Simulation summary

Within r2SCAN, TbNiSb2 [P4/nmm] is found to have an interband ε2 (0.5 eV) of 97, an interband ε2 (0.75 eV) of 53, an interband ε2 (1 eV) of 30, an interband ε2 (1.25 eV) of 23, an interband ε2 (1.5 eV) of 14 and an interband ε2 (2 eV) of 8.9.

Within r2SCAN, Sc6IrGe2 [P-62m] is found to have an interband ε2 (3 eV) of 11 and an interband ε2 (5 eV) of 8.3.

tetragonal LaPtCuGe2 [No. 119] was studied in r2SCAN, where its interband ε2 (0.5 eV) equals 29, its interband ε2 (0.75 eV) equals 24, its interband ε2 (1 eV) equals 21, its interband ε2 (1.25 eV) equals 13, its interband ε2 (1.5 eV) equals 14 and its interband ε2 (2 eV) equals 12.

Within r2SCAN, SrCu3Si [P4/nmm] is found to have an interband ε2 (0.5 eV) of 12, an interband ε2 (0.75 eV) of 7.8, an interband ε2 (1 eV) of 15, an interband ε2 (1.25 eV) of 20, an interband ε2 (1.5 eV) of 22 and an interband ε2 (2 eV) of 15.

Within r2SCAN, hexagonal Zr4SnN3 [No. 194] is found to have an interband ε2 (0.5 eV) of 52, an interband ε2 (0.75 eV) of 41, an interband ε2 (1 eV) of 45, an interband ε2 (1.25 eV) of 38, an interband ε2 (1.5 eV) of 31 and an interband ε2 (2 eV) of 26.

HfRh8Sb2 [Immm] was studied in r2SCAN, where its interband ε2 (3 eV) equals 15 and its interband ε2 (5 eV) equals 8.8.

tetragonal Ca2Ni3AgAs4 [No. 115] was studied in r2SCAN, where its interband ε2 (0.5 eV) equals 57, its interband ε2 (0.75 eV) equals 57, its interband ε2 (1 eV) equals 39, its interband ε2 (1.25 eV) equals 26, its interband ε2 (1.5 eV) equals 15 and its interband ε2 (2 eV) equals 7.6.

Within r2SCAN, CaPtZn2 [Cmcm] is found to have an interband ε2 (0.5 eV) of 66, an interband ε2 (0.75 eV) of 43, an interband ε2 (1 eV) of 43, an interband ε2 (1.25 eV) of 33, an interband ε2 (1.5 eV) of 26 and an interband ε2 (2 eV) of 16.

Within r2SCAN, tetragonal ScZr2Ga [No. 123] is found to have an interband ε2 (3 eV) of 12 and an interband ε2 (5 eV) of 5.9.

rhombohedral YScP2 [No. 166] was studied in r2SCAN, where its interband ε2 (3 eV) equals 10 and its interband ε2 (5 eV) equals 8.4.

tetragonal Ba2CaZn3Ge4 [No. 115] was studied in r2SCAN, where its interband ε2 (0.5 eV) equals 35, its interband ε2 (0.75 eV) equals 20, its interband ε2 (1 eV) equals 14, its interband ε2 (1.25 eV) equals 12, its interband ε2 (1.5 eV) equals 19 and its interband ε2 (2 eV) equals 19.

orthorhombic ZrNbGe [No. 62] was studied in r2SCAN, where its interband ε2 (3 eV) equals 15 and its interband ε2 (5 eV) equals 8.6.

hexagonal Hf6PdSb2 [No. 189] was studied in r2SCAN, where its interband ε2 (3 eV) equals 14 and its interband ε2 (5 eV) equals 11.

Within r2SCAN, Sr4Au5Ge2 [P2/m] is found to have an interband ε2 (3 eV) of 7.2 and an interband ε2 (5 eV) of 5.8.

Within r2SCAN, rhombohedral YNiPd2Ga4 [No. 166] is found to have an interband ε2 (3 eV) of 11 and an interband ε2 (5 eV) of 6.6.

Within r2SCAN, cubic YRhP [No. 198] is found to have an interband ε2 (3 eV) of 11 and an interband ε2 (5 eV) of 7.4.

Within r2SCAN, Sr2Rh5Zn12 [R-3m] is found to have an interband ε2 (0.5 eV) of 111, an interband ε2 (0.75 eV) of 57, an interband ε2 (1 eV) of 34, an interband ε2 (1.25 eV) of 30, an interband ε2 (1.5 eV) of 24 and an interband ε2 (2 eV) of 16.

Within r2SCAN, rhombohedral Mg2Zr2Ir3 [No. 166] is found to have an interband ε2 (0.5 eV) of 53, an interband ε2 (0.75 eV) of 50, an interband ε2 (1 eV) of 36, an interband ε2 (1.25 eV) of 29, an interband ε2 (1.5 eV) of 20 and an interband ε2 (2 eV) of 17.

Within r2SCAN, tetragonal Pt6CuSb [No. 123] is found to have an interband ε2 (0.5 eV) of 42, an interband ε2 (0.75 eV) of 40, an interband ε2 (1 eV) of 48, an interband ε2 (1.25 eV) of 51, an interband ε2 (1.5 eV) of 48 and an interband ε2 (2 eV) of 36.

tetragonal LaMgCu2Zn [No. 119] was studied in r2SCAN, where its interband ε2 (3 eV) equals 8.5 and its interband ε2 (5 eV) equals 4.6.

Within r2SCAN+rVV10, hexagonal La3HfSb5 [No. 193] is found to have an interband ε2 (3 eV) of 16 and an interband ε2 (5 eV) of 9.4.

V5WRu4 [P4/mmm] was studied in r2SCAN, where its interband ε2 (3 eV) equals 31 and its interband ε2 (5 eV) equals 13.

orthorhombic Sr5Ag2N [No. 69] was studied in r2SCAN+rVV10, where its interband ε2 (0.5 eV) equals 31, its interband ε2 (0.75 eV) equals 24, its interband ε2 (1 eV) equals 19, its interband ε2 (1.25 eV) equals 13, its interband ε2 (1.5 eV) equals 8.0 and its interband ε2 (2 eV) equals 4.6.

orthorhombic LaPd5Al2 [No. 71] was studied in r2SCAN, where its interband ε2 (0.5 eV) equals 45, its interband ε2 (0.75 eV) equals 37, its interband ε2 (1 eV) equals 32, its interband ε2 (1.25 eV) equals 28, its interband ε2 (1.5 eV) equals 23 and its interband ε2 (2 eV) equals 21.

Within r2SCAN, orthorhombic Ti3PdN [No. 74] is found to have an interband ε2 (0.5 eV) of 41, an interband ε2 (0.75 eV) of 38, an interband ε2 (1 eV) of 38, an interband ε2 (1.25 eV) of 33, an interband ε2 (1.5 eV) of 23 and an interband ε2 (2 eV) of 20.

Within r2SCAN, monoclinic NiAsTe [No. 14] is found to have an interband ε2 (3 eV) of 17 and an interband ε2 (5 eV) of 7.4.

tetragonal ScZr2AlC [No. 123] was studied in r2SCAN, where its interband ε2 (0.5 eV) equals 1.8, its interband ε2 (0.75 eV) equals 4.2, its interband ε2 (1 eV) equals 6.7, its interband ε2 (1.25 eV) equals 9.3, its interband ε2 (1.5 eV) equals 11 and its interband ε2 (2 eV) equals 20.

Within r2SCAN, hexagonal NbAs [No. 194] is found to have an interband ε2 (3 eV) of 15 and an interband ε2 (5 eV) of 12.

Within r2SCAN, monoclinic Pd8SiP2 [No. 12] is found to have an interband ε2 (0.5 eV) of 44, an interband ε2 (0.75 eV) of 26, an interband ε2 (1 eV) of 24, an interband ε2 (1.25 eV) of 29, an interband ε2 (1.5 eV) of 25 and an interband ε2 (2 eV) of 19.

Within r2SCAN, hexagonal Zr2CBi [No. 194] is found to have an interband ε2 (3 eV) of 11 and an interband ε2 (5 eV) of 12.

Within r2SCAN, orthorhombic La2PdPt2 [No. 71] is found to have an interband ε2 (3 eV) of 13 and an interband ε2 (5 eV) of 10.

rhombohedral Li3Ga2 [No. 166] was studied in r2SCAN, where its interband ε2 (0.5 eV) equals 12, its interband ε2 (0.75 eV) equals 4.3, its interband ε2 (1 eV) equals 2.3, its interband ε2 (1.25 eV) equals 1.7, its interband ε2 (1.5 eV) equals 2.5 and its interband ε2 (2 eV) equals 17.